hexagonal Ga3NiCa3Si2 in #189 by DFT (r2SCAN) -> magnitude of the Ni quadrupole coupling constant 15.3 MHz, highest zero-field quadrupole resonance frequency of the Ni nuclei 7.66 MHz, Ga-site V_zz -5.94 ×10²¹ V/m², EFG asymmetry parameter η at the Ga site 0.02, magnitude of the Ga quadrupole coupling constant 24.6 MHz, highest zero-field quadrupole resonance frequency of the Ga nuclei 12.3 MHz
Sc8CoCu2 in C2/m by DFT (r2SCAN) -> magnitude of the Cu quadrupole coupling constant 21.6 MHz, highest zero-field quadrupole resonance frequency of the Cu nuclei 11.1 MHz